First-principles data

r2SCAN+rVV10 predicts that GeAsSe glass (atomic ratio Ge:As:Se = 11:19:70) (remark: a learned potential made the glass) has a vibrational entropy at 300 K of 5.02 k_B per atom and a zero-point vibrational energy of 26.9 meV per atom.
r²SCAN gives Zn-alloyed Cu7In3 (Zn site fraction 2/12 on the In sublattice) a relative volume of formation of -8.32 %, a formation energy (E_form) of -0.0406 eV/atom and a decomposition energy (compound minus competing phases) of 0.0018 eV/atom.